crystal; space group; theory; result
BaSnP2Se8; P-3; r²SCAN+rVV10; "single-axis rms displacement u_rms (Ba, 0 K) 0.048 Å; single-axis rms displacement u_rms (Sn, 0 K) 0.041 Å; single-axis rms displacement u_rms (P, 0 K) 0.048 Å; single-axis rms displacement u_rms (Se, 0 K) 0.049 Å"
CsHf2(PO4)3; R-3c; r2SCAN meta-GGA; "single-axis rms displacement u_rms (Cs, 0 K) 0.048 Å; single-axis rms displacement u_rms (Hf, 0 K) 0.028 Å; single-axis rms displacement u_rms (P, 0 K) 0.038 Å; single-axis rms displacement u_rms (O, 0 K) 0.060 Å"
swedenborgite NaBe4SbO7; -; r2SCAN meta-GGA; "single-axis rms displacement u_rms (Na, 0 K) 0.073 Å; single-axis rms displacement u_rms (Be, 0 K) 0.056 Å; single-axis rms displacement u_rms (Sb, 0 K) 0.027 Å; single-axis rms displacement u_rms (O, 0 K) 0.052 Å"
Rb2HgO2; I4/mmm; r2SCAN meta-GGA; "single-axis rms displacement u_rms (Rb, 0 K) 0.051 Å; single-axis rms displacement u_rms (Hg, 0 K) 0.040 Å; single-axis rms displacement u_rms (O, 0 K) 0.071 Å"
HoPtSn; P-62m; r2SCAN meta-GGA; "single-axis rms displacement u_rms (Ho, 0 K) 0.034 Å; single-axis rms displacement u_rms (Pt, 0 K) 0.033 Å; single-axis rms displacement u_rms (Sn, 0 K) 0.034 Å"
MgZnMn2O6; R3; r²SCAN+U; "single-axis rms displacement u_rms (Mg, 0 K) 0.049 Å; single-axis rms displacement u_rms (Zn, 0 K) 0.041 Å; single-axis rms displacement u_rms (Mn, 0 K) 0.034 Å; single-axis rms displacement u_rms (O, 0 K) 0.051 Å"
Cs2AuH5; I4mm; r2SCAN meta-GGA; "single-axis rms displacement u_rms (Cs, 0 K) 0.054 Å; single-axis rms displacement u_rms (Au, 0 K) 0.045 Å; single-axis rms displacement u_rms (H, 0 K) 0.160 Å"
La3Pt3Bi4; I-43d; r²SCAN+rVV10; "single-axis rms displacement u_rms (La, 0 K) 0.038 Å; single-axis rms displacement u_rms (Pt, 0 K) 0.037 Å; single-axis rms displacement u_rms (Bi, 0 K) 0.034 Å"
Sr7CaPt2O12; R32; r2SCAN meta-GGA; "single-axis rms displacement u_rms (Sr, 0 K) 0.039 Å; single-axis rms displacement u_rms (Ca, 0 K) 0.044 Å; single-axis rms displacement u_rms (Pt, 0 K) 0.026 Å; single-axis rms displacement u_rms (O, 0 K) 0.057 Å"
SrAl2Si2O8; P-3c1; r2SCAN meta-GGA; "single-axis rms displacement u_rms (Sr, 0 K) 0.043 Å; single-axis rms displacement u_rms (Al, 0 K) 0.044 Å; single-axis rms displacement u_rms (Si, 0 K) 0.041 Å; single-axis rms displacement u_rms (O, 0 K) 0.058 Å"
YCoF5; C2/c; r²SCAN+U; "single-axis rms displacement u_rms (Y, 0 K) 0.036 Å; single-axis rms displacement u_rms (Co, 0 K) 0.041 Å; single-axis rms displacement u_rms (F, 0 K) 0.070 Å"
K7Fe5S10; C2/c; r²SCAN+rVV10; "single-axis rms displacement u_rms (K, 0 K) 0.066 Å; single-axis rms displacement u_rms (Fe, 0 K) 0.048 Å; single-axis rms displacement u_rms (S, 0 K) 0.059 Å"
BiNiIO6; P-31c; r2SCAN meta-GGA; "single-axis rms displacement u_rms (Bi, 0 K) 0.032 Å; single-axis rms displacement u_rms (Ni, 0 K) 0.039 Å; single-axis rms displacement u_rms (I, 0 K) 0.029 Å; single-axis rms displacement u_rms (O, 0 K) 0.057 Å"
K4Be3O5; C2/c; r2SCAN meta-GGA; "single-axis rms displacement u_rms (K, 0 K) 0.061 Å; single-axis rms displacement u_rms (Be, 0 K) 0.063 Å; single-axis rms displacement u_rms (O, 0 K) 0.067 Å"
Er2O2S; P-3m1; r2SCAN meta-GGA; "single-axis rms displacement u_rms (Er, 0 K) 0.029 Å; single-axis rms displacement u_rms (O, 0 K) 0.052 Å; single-axis rms displacement u_rms (S, 0 K) 0.047 Å"
GaZrMoO6; P42nm; r²SCAN+U; "single-axis rms displacement u_rms (Ga, 0 K) 0.037 Å; single-axis rms displacement u_rms (Zr, 0 K) 0.036 Å; single-axis rms displacement u_rms (Mo, 0 K) 0.031 Å; single-axis rms displacement u_rms (O, 0 K) 0.054 Å"
Ba2SrO3; Immm; r2SCAN meta-GGA; "single-axis rms displacement u_rms (Ba, 0 K) 0.038 Å; single-axis rms displacement u_rms (Sr, 0 K) 0.042 Å; single-axis rms displacement u_rms (O, 0 K) 0.069 Å"
SrLaAl3O7; Cmm2; r2SCAN meta-GGA; "single-axis rms displacement u_rms (Sr, 0 K) 0.041 Å; single-axis rms displacement u_rms (La, 0 K) 0.034 Å; single-axis rms displacement u_rms (Al, 0 K) 0.043 Å; single-axis rms displacement u_rms (O, 0 K) 0.058 Å"
Ba2VS3F2; Pnma; r2SCAN meta-GGA; "single-axis rms displacement u_rms (Ba, 0 K) 0.039 Å; single-axis rms displacement u_rms (V, 0 K) 0.046 Å; single-axis rms displacement u_rms (S, 0 K) 0.058 Å; single-axis rms displacement u_rms (F, 0 K) 0.066 Å"
La3SbO3; C2/m; r2SCAN meta-GGA; "single-axis rms displacement u_rms (La, 0 K) 0.035 Å; single-axis rms displacement u_rms (Sb, 0 K) 0.039 Å; single-axis rms displacement u_rms (O, 0 K) 0.062 Å"
BiNbO4; P-1; r2SCAN meta-GGA; "single-axis rms displacement u_rms (Bi, 0 K) 0.033 Å; single-axis rms displacement u_rms (Nb, 0 K) 0.032 Å; single-axis rms displacement u_rms (O, 0 K) 0.060 Å"
NpI3; Cmcm; r²SCAN+rVV10; "single-axis rms displacement u_rms (Np, 0 K) 0.035 Å; single-axis rms displacement u_rms (I, 0 K) 0.043 Å"
Ba2CoSbO6; I4/mmm; r²SCAN+U; "single-axis rms displacement u_rms (Ba, 0 K) 0.034 Å; single-axis rms displacement u_rms (Co, 0 K) 0.041 Å; single-axis rms displacement u_rms (Sb, 0 K) 0.028 Å; single-axis rms displacement u_rms (O, 0 K) 0.058 Å"
ScNi4Au; F-43m; r2SCAN meta-GGA; "single-axis rms displacement u_rms (Sc, 0 K) 0.044 Å; single-axis rms displacement u_rms (Ni, 0 K) 0.041 Å; single-axis rms displacement u_rms (Au, 0 K) 0.032 Å"
Ni8GeSi7; P-1; r2SCAN meta-GGA; "single-axis rms displacement u_rms (Ni, 0 K) 0.040 Å; single-axis rms displacement u_rms (Ge, 0 K) 0.038 Å; single-axis rms displacement u_rms (Si, 0 K) 0.047 Å"
Sr3AgF7; Cmcm; r2SCAN meta-GGA; "single-axis rms displacement u_rms (Ag, 0 K) 0.055 Å; single-axis rms displacement u_rms (Sr, 0 K) 0.042 Å; single-axis rms displacement u_rms (F, 0 K) 0.068 Å"
Ag2PdRuF8; P-1; r2SCAN meta-GGA; "single-axis rms displacement u_rms (Ag, 0 K) 0.050 Å; single-axis rms displacement u_rms (Pd, 0 K) 0.043 Å; single-axis rms displacement u_rms (Ru, 0 K) 0.038 Å; single-axis rms displacement u_rms (F, 0 K) 0.073 Å"
Zr2Ni21B6; Fm-3m; r2SCAN meta-GGA; "single-axis rms displacement u_rms (Zr, 0 K) 0.035 Å; single-axis rms displacement u_rms (Ni, 0 K) 0.039 Å; single-axis rms displacement u_rms (B, 0 K) 0.059 Å"
NbAs; P-6m2; r2SCAN meta-GGA; "single-axis rms displacement u_rms (Nb, 0 K) 0.032 Å; single-axis rms displacement u_rms (As, 0 K) 0.035 Å"
Li4Al3Ge3O12I; P-43n; r2SCAN meta-GGA; "single-axis rms displacement u_rms (Li, 0 K) 0.088 Å; single-axis rms displacement u_rms (Al, 0 K) 0.045 Å; single-axis rms displacement u_rms (Ge, 0 K) 0.037 Å; single-axis rms displacement u_rms (O, 0 K) 0.058 Å; single-axis rms displacement u_rms (I, 0 K) 0.049 Å"
pyrite CuTe2; -; r2SCAN meta-GGA; "single-axis rms displacement u_rms (Cu, 0 K) 0.055 Å; single-axis rms displacement u_rms (Te, 0 K) 0.041 Å"
Be2GeSiAs4; I-4; r2SCAN meta-GGA; "single-axis rms displacement u_rms (Be, 0 K) 0.066 Å; single-axis rms displacement u_rms (Ge, 0 K) 0.039 Å; single-axis rms displacement u_rms (Si, 0 K) 0.047 Å; single-axis rms displacement u_rms (As, 0 K) 0.039 Å"